{"formula": "monoclinic SrMg2I6", "sg": "C2/m, #12", "xc": "r²SCAN+D3(BJ)", "formation energy [eV per atom]": -1.69}
{"formula": "CoNi", "sg": "Pmma", "xc": "GGA-PBEsol", "current weighted mean free path at 300 K [nm]": 62, "currents spin polarisation towards the majority [%]": 88}
{"formula": "Re2P", "sg": "Pnma", "xc": "r²SCAN", "elastic constant (C44) [GPa]": 222, "elastic constant (C55) [GPa]": 197, "elastic constant (C66) [GPa]": 189}
{"formula": "Ca3GaSn12", "sg": "P4/mmm", "xc": "r²SCAN", "interband ε2 (3 eV)": 8.5, "interband ε2 (5 eV)": 3.9}
{"formula": "columbite-type MgV2O6", "sg": "Pbcn", "case": "holes", "xc": "HSE06+SOC", "Seebeck coefficient at 900 K (doping 1e+18 per cm³) [μV/K]": 790, "Seebeck coefficient at 900 K (doping 1e+19 per cm³) [μV/K]": 591, "Seebeck coefficient at 900 K (doping 1e+20 per cm³) [μV/K]": 394, "Seebeck coefficient at 900 K (doping 1e+21 per cm³) [μV/K]": 202}
{"formula": "monoclinic Mn2P3", "sg": "C2/m, #12", "xc": "r²SCAN", "remark": "metallic, and in good metals electrons carry most of the heat", "bulk over shear modulus": 0.75, "longitudinal sound speed [km/s]": 6.47, "transverse sound speed [km/s]": 4.48, "mean sound speed [km/s]": 4.87, "Debye temperature [K]": 609, "minimum lattice thermal conductivity [W/(m K)]": 1.5}
{"formula": "orthorhombic La2IrIn8", "sg": "Cmmm, #65", "case": "Sr_La, on 1 of 6 sublattice sites", "xc": "r²SCAN", "substitution energy [eV]": 0.87}
{"formula": "rhombohedral V4Cr2Ga", "sg": "R-3m, #166", "xc": "r²SCAN", "states at the Fermi level [per eV per atom]": 1.20}
{"formula": "monoclinic Rb2MgPa2Te6", "sg": "C2/m, #12", "xc": "r²SCAN+rVV10", "magnetic moment [μB per atom]": 0.00}
{"formula": "monoclinic TeO3", "sg": "C2/m, #12", "xc": "r²SCAN+rVV10", "bulk modulus [GPa]": 61}
{"formula": "monoclinic NiCu11Ge4", "sg": "P2_1/m, #11", "case": "(001)-oriented surface", "xc": "r²SCAN", "adsorption energy of whole H2 in r2SCAN [eV]": -0.36}
{"formula": "orthorhombic ScAu3", "sg": "Pmmn, #59", "xc": "PBEsol+SOC", "plasma energy (a) [eV]": 4.9, "plasma energy (b) [eV]": 4.2, "plasma energy (c) [eV]": 3.5}
{"formula": "TaNb2Te4Se2", "sg": "P3m1", "xc": "r²SCAN+rVV10", "states at the Fermi level per eV per atom of its element (Ta 5d)": 1.28, "states at the Fermi level per eV per atom of its element (Nb 4d)": 0.53, "states at the Fermi level per eV per atom of its element (Te 5s)": 0.005, "states at the Fermi level per eV per atom of its element (Te 5p)": 0.11, "states at the Fermi level per eV per atom of its element (Se 4p)": 0.12}
{"formula": "rhombohedral NiGe(BO3)2", "sg": "R-3, #148", "xc": "r²SCANh", "band gap by r2SCANh [eV]": 5.09, "excess of the least direct gap over the band gap by r2SCANh [eV]": 0.02}
{"formula": "orthorhombic Ba3Ca4Sn4", "sg": "Immm, #71", "xc": "r²SCAN", "shear modulus [GPa]": 21.2, "Young's modulus [GPa]": 51.7, "Poisson ratio": 0.22, "density [g/cm³]": 4.31, "hydrostatic bulk modulus [GPa]": 30.4, "universal anisotropy index": 0.51}
{"formula": "rhombohedral BaSrCuAl", "sg": "R3m, #160", "xc": "r²SCAN+rVV10", "reflectance (450 nm) [%]": 58, "reflectance (550 nm) [%]": 65, "reflectance (633 nm) [%]": 67, "reflectance (650 nm) [%]": 67}